DFT results

crystal, symmetry, system, theory, result
La₂CuSi₃, #187, -, r2SCAN, computed band gap Eg 0.00 eV
WNbGe₂, #187, -, HSE06, computed band gap Eg 0.00 eV
NaIrS₂, #166, -, WC, hole eff. mass (directional harmonic avg.) 0.921 mₑ
ZnCo2O4, Fd-3m, at 600 K, r2SCAN+U, third-order force as a percentage of the second-order force for classical thermal displacements 18; 4ph percentage of the scattering rate of heat-carrying modes 9; percentage contribution of tunneling to thermal conductivity 2
CeNi₂Sn₂, #129, Mössbauer hyperfine parameters of 119Sn, r2SCAN, average isomer shift relative to CaSnO₃ or SnO₂ 1.68 mm/s
BaRh₂In₂, #70, -, r2SCAN, localized surface plasmon resonance quality factor −ε1/ε2 at 633 nm 0.17; solar energy absorption of an opaque layer 45 %; fraction of daylight transmitted by a 10-nm-thick film 31 %; width of the hyperbolic region 0.00 eV; average interband ε₂ between 800 and 2500 nm 36
Ra₂UPuO₆, #225, -, HSE06, computed lowest direct bandgap 2.50 eV
bilayer with GeI₂ on top of BiClTe, -, -, r2SCAN+rVV10, E_bind 10.47 meV/Å²; interlayer separation 3.737 Å; interfacial dipole step ΔV -0.05 eV
FeNi₆Cu, #123, -, r2SCAN, 3d orbital population per Fe atom (occupied states) 6.6; centroid of the occupied Fe 3d PDOS (EF = 0) -3.58 eV; 3d orbital population per Ni atom (occupied states) 8.8; centroid of the occupied Ni 3d PDOS (EF = 0) -2.19 eV; 3d orbital population per Cu atom (occupied states) 9.7; centroid of the occupied Cu 3d PDOS (EF = 0) -3.06 eV
Hf₃Zr₃TaN₈, #166, -, r2SCAN, average net Bader charge per Hf atom 2.21 e; average net Bader charge per Zr atom 2.03 e; average net Bader charge per Ta atom 2.34 e; average net Bader charge per N atom -1.88 e
ZnZr₈N₄, #87, neutral vacant N site (Va_N), r2SCAN, change in net magnetic moment per vacancy 0.00 μB
La3Ru4Sn13, Pm-3n, "(100) surface, ending in half a plane of Sn over La2Sn5", r2SCAN, work function Φ 3.94 eV